Simulation summary

Li2FeP2O7 [C2/c] by r2SCAN+U shifted to the HSE06 gap => photon energy at which the direct absorption coefficient reaches 1 μm⁻¹ 5.73 eV, calculated energy difference ΔE (absorption onset minus band gap) 1.42 eV, photon energy at which the direct absorption coefficient reaches 10 μm⁻¹ 6.75 eV, absorption coefficient at 589 nm from direct transitions 0.00 per μm, ideal solar cell efficiency for a 0.5 μm thick absorber with direct absorption only 0.0 %
CsMnF4 [P4/n] by r2SCAN+U shifted to the HSE06 gap => photon energy at which the direct absorption coefficient reaches 1 μm⁻¹ 3.74 eV, calculated energy difference ΔE (absorption onset minus band gap) 0.08 eV, photon energy at which the direct absorption coefficient reaches 10 μm⁻¹ 3.74 eV, absorption coefficient at 589 nm from direct transitions 0.00 per μm, ideal solar cell efficiency for a 0.5 μm thick absorber with direct absorption only 0.4 %
triclinic C2H6BiN9OS [P-1] by r2SCAN shifted to the HSE06 gap with spin–orbit coupling => photon energy at which the direct absorption coefficient reaches 1 μm⁻¹ 3.30 eV, calculated energy difference ΔE (absorption onset minus band gap) 0.14 eV, photon energy at which the direct absorption coefficient reaches 10 μm⁻¹ 3.52 eV, absorption coefficient at 589 nm from direct transitions 0.00 per μm, ideal solar cell efficiency for a 0.5 μm thick absorber with direct absorption only 2.1 %
hexagonal TlSbO3 [P6_322] by r2SCAN+rVV10 shifted to the HSE06 gap => photon energy at which the direct absorption coefficient reaches 1 μm⁻¹ 3.50 eV, calculated energy difference ΔE (absorption onset minus band gap) 0.27 eV, photon energy at which the direct absorption coefficient reaches 10 μm⁻¹ 3.78 eV, absorption coefficient at 589 nm from direct transitions 0.00 per μm, ideal solar cell efficiency for a 0.5 μm thick absorber with direct absorption only 1.2 %
orthorhombic TlK2BO3 [Pmmn] by r2SCAN shifted to the HSE06 gap => photon energy at which the direct absorption coefficient reaches 1 μm⁻¹ 3.51 eV, calculated energy difference ΔE (absorption onset minus band gap) 0.02 eV, photon energy at which the direct absorption coefficient reaches 10 μm⁻¹ 4.44 eV, absorption coefficient at 589 nm from direct transitions 0.00 per μm, ideal solar cell efficiency for a 0.5 μm thick absorber with direct absorption only 1.2 %
NaBe2In3F8 [P-3m1] by r2SCAN shifted to the HSE06 gap => photon energy at which the direct absorption coefficient reaches 1 μm⁻¹ 4.06 eV, calculated energy difference ΔE (absorption onset minus band gap) 0.18 eV, photon energy at which the direct absorption coefficient reaches 10 μm⁻¹ 4.20 eV, absorption coefficient at 589 nm from direct transitions 0.00 per μm, ideal solar cell efficiency for a 0.5 μm thick absorber with direct absorption only 0.0 %
monoclinic TaCuLi4O6 [C2] by r2SCAN shifted to the HSE06 gap => photon energy at which the direct absorption coefficient reaches 1 μm⁻¹ 2.98 eV, calculated energy difference ΔE (absorption onset minus band gap) 0.04 eV, photon energy at which the direct absorption coefficient reaches 10 μm⁻¹ 3.06 eV, absorption coefficient at 589 nm from direct transitions 0.00 per μm, ideal solar cell efficiency for a 0.5 μm thick absorber with direct absorption only 4.4 %
trigonal Mn2Ac3LiO9 [P-3m1] by r2SCAN+U shifted to the HSE06 gap => photon energy at which the direct absorption coefficient reaches 1 μm⁻¹ 4.18 eV, calculated energy difference ΔE (absorption onset minus band gap) 0.44 eV, photon energy at which the direct absorption coefficient reaches 10 μm⁻¹ 4.26 eV, absorption coefficient at 589 nm from direct transitions 0.00 per μm, ideal solar cell efficiency for a 0.5 μm thick absorber with direct absorption only 0.0 %
tetragonal EuBa2O3Br [P4/nmm] by r2SCAN shifted to the HSE06 gap => photon energy at which the direct absorption coefficient reaches 1 μm⁻¹ 3.74 eV, calculated energy difference ΔE (absorption onset minus band gap) 0.32 eV, photon energy at which the direct absorption coefficient reaches 10 μm⁻¹ 3.88 eV, absorption coefficient at 589 nm from direct transitions 0.00 per μm, ideal solar cell efficiency for a 0.5 μm thick absorber with direct absorption only 0.4 %
triclinic BaAsO3 [P1] by r2SCAN shifted to the HSE06 gap => photon energy at which the direct absorption coefficient reaches 1 μm⁻¹ 5.13 eV, calculated energy difference ΔE (absorption onset minus band gap) 0.20 eV, photon energy at which the direct absorption coefficient reaches 10 μm⁻¹ 5.34 eV, absorption coefficient at 589 nm from direct transitions 0.00 per μm, ideal solar cell efficiency for a 0.5 μm thick absorber with direct absorption only 0.0 %
trigonal RbAsP2O8 [P-3] by r2SCAN shifted to the HSE06 gap => photon energy at which the direct absorption coefficient reaches 1 μm⁻¹ 5.77 eV, calculated energy difference ΔE (absorption onset minus band gap) 0.29 eV, photon energy at which the direct absorption coefficient reaches 10 μm⁻¹ 5.92 eV, absorption coefficient at 589 nm from direct transitions 0.00 per μm, ideal solar cell efficiency for a 0.5 μm thick absorber with direct absorption only 0.0 %
orthorhombic MoKO2F3 [Imma] by r2SCAN shifted to the HSE06 gap => photon energy at which the direct absorption coefficient reaches 1 μm⁻¹ 5.48 eV, calculated energy difference ΔE (absorption onset minus band gap) 0.33 eV, photon energy at which the direct absorption coefficient reaches 10 μm⁻¹ 5.55 eV, absorption coefficient at 589 nm from direct transitions 0.00 per μm, ideal solar cell efficiency for a 0.5 μm thick absorber with direct absorption only 0.0 %
triclinic Na3BiO(OH)4·2H2O [P-1] by r2SCAN shifted to the HSE06 gap with spin–orbit coupling => photon energy at which the direct absorption coefficient reaches 1 μm⁻¹ 5.14 eV, calculated energy difference ΔE (absorption onset minus band gap) 0.07 eV, photon energy at which the direct absorption coefficient reaches 10 μm⁻¹ 5.21 eV, absorption coefficient at 589 nm from direct transitions 0.00 per μm, ideal solar cell efficiency for a 0.5 μm thick absorber with direct absorption only 0.0 %
orthorhombic AlNaBr4 [Pnma] by r2SCAN+rVV10 shifted to the HSE06 gap => photon energy at which the direct absorption coefficient reaches 1 μm⁻¹ 5.73 eV, calculated energy difference ΔE (absorption onset minus band gap) 0.22 eV, photon energy at which the direct absorption coefficient reaches 10 μm⁻¹ 6.54 eV, absorption coefficient at 589 nm from direct transitions 0.00 per μm, ideal solar cell efficiency for a 0.5 μm thick absorber with direct absorption only 0.0 %
monoclinic Cd3Na2Cl8 [C2/m] by r2SCAN+rVV10 shifted to the HSE06 gap => photon energy at which the direct absorption coefficient reaches 1 μm⁻¹ 5.36 eV, calculated energy difference ΔE (absorption onset minus band gap) 0.29 eV, photon energy at which the direct absorption coefficient reaches 10 μm⁻¹ 6.00 eV, absorption coefficient at 589 nm from direct transitions 0.00 per μm, ideal solar cell efficiency for a 0.5 μm thick absorber with direct absorption only 0.0 %
orthorhombic GaCu2LaCa2O7 [Ima2] by r2SCAN shifted to the HSE06 gap => photon energy at which the direct absorption coefficient reaches 1 μm⁻¹ 3.02 eV, calculated energy difference ΔE (absorption onset minus band gap) 0.30 eV, photon energy at which the direct absorption coefficient reaches 10 μm⁻¹ 3.35 eV, absorption coefficient at 589 nm from direct transitions 0.00 per μm, ideal solar cell efficiency for a 0.5 μm thick absorber with direct absorption only 3.8 %
Ba(N3)2 [P21/m] by r2SCAN shifted to the HSE06 gap => photon energy at which the direct absorption coefficient reaches 1 μm⁻¹ 5.41 eV, calculated energy difference ΔE (absorption onset minus band gap) 0.32 eV, photon energy at which the direct absorption coefficient reaches 10 μm⁻¹ 5.60 eV, absorption coefficient at 589 nm from direct transitions 0.00 per μm, ideal solar cell efficiency for a 0.5 μm thick absorber with direct absorption only 0.0 %
tetragonal CuLa2LiO2S2 [P-4m2] by r2SCAN shifted to the HSE06 gap => photon energy at which the direct absorption coefficient reaches 1 μm⁻¹ 3.37 eV, calculated energy difference ΔE (absorption onset minus band gap) 0.04 eV, photon energy at which the direct absorption coefficient reaches 10 μm⁻¹ 4.00 eV, absorption coefficient at 589 nm from direct transitions 0.00 per μm, ideal solar cell efficiency for a 0.5 μm thick absorber with direct absorption only 1.9 %
rhombohedral TmKS2 [R-3m] by r2SCAN shifted to the HSE06 gap (remark: 4f levels left out) => photon energy at which the direct absorption coefficient reaches 1 μm⁻¹ 4.18 eV, calculated energy difference ΔE (absorption onset minus band gap) 0.86 eV, photon energy at which the direct absorption coefficient reaches 10 μm⁻¹ 4.22 eV, absorption coefficient at 589 nm from direct transitions 0.00 per μm, ideal solar cell efficiency for a 0.5 μm thick absorber with direct absorption only 0.0 %
monoclinic LaPb2RbBr8 [P2/m] by r2SCAN+rVV10 shifted to the HSE06 gap => photon energy at which the direct absorption coefficient reaches 1 μm⁻¹ 4.22 eV, calculated energy difference ΔE (absorption onset minus band gap) 0.41 eV, photon energy at which the direct absorption coefficient reaches 10 μm⁻¹ 4.40 eV, absorption coefficient at 589 nm from direct transitions 0.00 per μm, ideal solar cell efficiency for a 0.5 μm thick absorber with direct absorption only 0.0 %
monoclinic C10H6N2O4 [C2/c] by r2SCAN+rVV10 shifted to the HSE06 gap => photon energy at which the direct absorption coefficient reaches 1 μm⁻¹ 3.43 eV, calculated energy difference ΔE (absorption onset minus band gap) 0.01 eV, photon energy at which the direct absorption coefficient reaches 10 μm⁻¹ 3.69 eV, absorption coefficient at 589 nm from direct transitions 0.00 per μm, ideal solar cell efficiency for a 0.5 μm thick absorber with direct absorption only 1.5 %
monoclinic InLaCs2Br6 [P2_1/c] by r2SCAN+rVV10 shifted to the HSE06 gap => photon energy at which the direct absorption coefficient reaches 1 μm⁻¹ 3.82 eV, calculated energy difference ΔE (absorption onset minus band gap) 0.12 eV, photon energy at which the direct absorption coefficient reaches 10 μm⁻¹ 3.91 eV, absorption coefficient at 589 nm from direct transitions 0.00 per μm, ideal solar cell efficiency for a 0.5 μm thick absorber with direct absorption only 0.2 %
trigonal Al2La6SiS14 [P3] by r2SCAN shifted to the HSE06 gap => photon energy at which the direct absorption coefficient reaches 1 μm⁻¹ 3.29 eV, calculated energy difference ΔE (absorption onset minus band gap) 0.36 eV, photon energy at which the direct absorption coefficient reaches 10 μm⁻¹ 3.82 eV, absorption coefficient at 589 nm from direct transitions 0.00 per μm, ideal solar cell efficiency for a 0.5 μm thick absorber with direct absorption only 2.1 %
monoclinic C6H6LiNO4 [P2_1/c] by r2SCAN+rVV10 shifted to the HSE06 gap => photon energy at which the direct absorption coefficient reaches 1 μm⁻¹ 3.95 eV, calculated energy difference ΔE (absorption onset minus band gap) 0.13 eV, photon energy at which the direct absorption coefficient reaches 10 μm⁻¹ 4.02 eV, absorption coefficient at 589 nm from direct transitions 0.00 per μm, ideal solar cell efficiency for a 0.5 μm thick absorber with direct absorption only 0.0 %
rhombohedral UAgF6 [R-3] by r2SCAN+U shifted to the HSE06 gap => photon energy at which the direct absorption coefficient reaches 1 μm⁻¹ 3.87 eV, calculated energy difference ΔE (absorption onset minus band gap) 0.08 eV, photon energy at which the direct absorption coefficient reaches 10 μm⁻¹ 3.98 eV, absorption coefficient at 589 nm from direct transitions 0.00 per μm, ideal solar cell efficiency for a 0.5 μm thick absorber with direct absorption only 0.2 %
tetragonal Ag4BaBr6 [I-42m] by r2SCAN+rVV10 shifted to the HSE06 gap => photon energy at which the direct absorption coefficient reaches 1 μm⁻¹ 3.16 eV, calculated energy difference ΔE (absorption onset minus band gap) 0.10 eV, photon energy at which the direct absorption coefficient reaches 10 μm⁻¹ 4.27 eV, absorption coefficient at 589 nm from direct transitions 0.00 per μm, ideal solar cell efficiency for a 0.5 μm thick absorber with direct absorption only 2.9 %
monoclinic ZnNi3P4O14 [P2_1/c] by r2SCAN+U shifted to the HSE06 gap => photon energy at which the direct absorption coefficient reaches 1 μm⁻¹ 5.36 eV, calculated energy difference ΔE (absorption onset minus band gap) 0.06 eV, photon energy at which the direct absorption coefficient reaches 10 μm⁻¹ 6.45 eV, absorption coefficient at 589 nm from direct transitions 0.00 per μm, ideal solar cell efficiency for a 0.5 μm thick absorber with direct absorption only 0.0 %
trigonal HfAgNaF6 [P-31c] by r2SCAN shifted to the HSE06 gap => photon energy at which the direct absorption coefficient reaches 1 μm⁻¹ 6.20 eV, calculated energy difference ΔE (absorption onset minus band gap) 0.99 eV, photon energy at which the direct absorption coefficient reaches 10 μm⁻¹ 7.45 eV, absorption coefficient at 589 nm from direct transitions 0.00 per μm, ideal solar cell efficiency for a 0.5 μm thick absorber with direct absorption only 0.0 %
tetragonal BeCdS2 [P-4m2] by r2SCAN shifted to the HSE06 gap => photon energy at which the direct absorption coefficient reaches 1 μm⁻¹ 3.27 eV, calculated energy difference ΔE (absorption onset minus band gap) 0.04 eV, photon energy at which the direct absorption coefficient reaches 10 μm⁻¹ 4.43 eV, absorption coefficient at 589 nm from direct transitions 0.00 per μm, ideal solar cell efficiency for a 0.5 μm thick absorber with direct absorption only 2.3 %
monoclinic Ac2PrK3Se6 [C2/m] by r2SCAN+rVV10 shifted to the HSE06 gap (remark: 4f levels left out) => photon energy at which the direct absorption coefficient reaches 1 μm⁻¹ 3.37 eV, calculated energy difference ΔE (absorption onset minus band gap) 0.32 eV, photon energy at which the direct absorption coefficient reaches 10 μm⁻¹ 3.49 eV, absorption coefficient at 589 nm from direct transitions 0.00 per μm, ideal solar cell efficiency for a 0.5 μm thick absorber with direct absorption only 2.0 %
Li8Mn2Pa2O11 [P1] by r2SCAN+U shifted to the HSE06 gap => photon energy at which the direct absorption coefficient reaches 1 μm⁻¹ 2.97 eV, calculated energy difference ΔE (absorption onset minus band gap) 0.22 eV, photon energy at which the direct absorption coefficient reaches 10 μm⁻¹ 3.92 eV, absorption coefficient at 589 nm from direct transitions 0.00 per μm, ideal solar cell efficiency for a 0.5 μm thick absorber with direct absorption only 3.6 %
monoclinic Sm2SeO6 [P2_1/c] by r2SCAN shifted to the HSE06 gap (remark: 4f levels left out) => photon energy at which the direct absorption coefficient reaches 1 μm⁻¹ 5.24 eV, calculated energy difference ΔE (absorption onset minus band gap) 0.39 eV, photon energy at which the direct absorption coefficient reaches 10 μm⁻¹ 5.54 eV, absorption coefficient at 589 nm from direct transitions 0.00 per μm, ideal solar cell efficiency for a 0.5 μm thick absorber with direct absorption only 0.0 %